Calculated properties

PuHCl6 (No. 15) by r²SCAN+rVV10 -> distance between the nearest hydrogen and chlorine atoms 1.55 Å, distance between the nearest plutonium and chlorine atoms 2.45 Å